MACE-MPA-0 (machine-learned potential) predicts that InGaAlSb3 [P3m1] has a volume of the unit cell (Z = 1) of 191.1 Å³ and a volume per atom of 31.85 Å³.
r²SCAN+rVV10 predicts that LiAlS3O6Cl4 [Pnma] has a conventional cell volume of 1182 Å³, a number of formula units Z of 4 and a volume per atom of 19.70 Å³.
r²SCAN+rVV10 gives the cesium potassium selenide CsKSe [Pnma] a cell volume of 450.6 Å³ and a number of atoms in the cell of 12.
r²SCAN+rVV10 predicts that BaRhAs [P63/mmc] has a unit-cell volume of 149.9 Å³ and a number of atoms in the cell of 6.
rev-vdW-DF2 predicts that the tin magnesium sulfide Sn5MgS6 [P4mm] has a cell volume V (Z = 1) of 298.5 Å³.
r²SCAN+rVV10 predicts that the cesium uranium telluride CsUTe6 [Pnma] has a unit cell volume (64 atoms) of 2363 Å³ and a volume per atom of 36.92 Å³.
r2SCAN meta-GGA predicts that intermetallic Fe5Al6 [I4/mmm] has a unit-cell volume (Z = 2) of 271.0 Å³ and a volume per atom of 12.32 Å³.
DFT-LDA gives VNb2CN2 [Immm] (remark: doubtful) a cell volume (12 atoms) of 119.7 Å³.
r2SCAN meta-GGA predicts that silver niobate (AgNbO3) [R-3c] has a cell volume (hexagonal axes) of 406.0 Å³ and a number of atoms in the cell of 30.
PET-OMat-S (machine-learned potential) predicts that CuGaSiSe4 [C2] has a cell volume (Z = 2) of 336.4 Å³ and a volume per atom of 24.03 Å³.
GGA-PBEsol predicts that Cs2Al2P2S [C2/m] has a conventional cell volume of 379.9 Å³ and a number of atoms in the cell of 14.
r2SCAN meta-GGA gives the copper indium aluminum selenide Cu2InAlSe4 [Aem2] a cell volume V of 740.4 Å³ and a number of atoms in the cell of 32.
LAK predicts that CaIr2SiGe [I4mm] has a cell volume V (Z = 2) of 176.0 Å³.
WC predicts that the barium calcium titanium oxide BaCaTi2O6 [P4mm] (remark: doubtful: it relaxed to a cell whose proportions differ from the given one's by over 8%) has a volume of the unit cell of 121.0 Å³ and a number of formula units Z of 1.
GGA-PBEsol gives ScAgSi [P-6m2] a unit-cell volume of 50.90 Å³, a number of formula units Z of 1 and a volume per atom of 16.97 Å³.
DFT-LDA gives NiAlGe [F-43m] a unit cell volume (12 atoms) of 169.9 Å³.